Computed values

With r2SCAN, we obtain for GaVSe4 (P21212, No. 18) (remark: doubtful) a unit cell volume of 252.0 Å³, a number of formula units Z of 2 and a volume per atom of 21.00 Å³.
With PBE, we obtain for B1 CdSe a unit cell volume of 189.4 Å³, a number of atoms in the cell of 8 and a volume per atom of 23.68 Å³.
Calculations on ScCoPdAl (F-43m, No. 216) with PBEsol yield a unit cell volume (Z = 4) of 229.3 Å³ and a volume per atom of 14.33 Å³.
Calculations on HfSHBr (R3m, No. 160) with MACE-MPA-0+D3(BJ) (machine-learned potential) yield a unit cell volume (hexagonal axes, Z = 3) of 215.9 Å³ and a volume per atom of 17.99 Å³.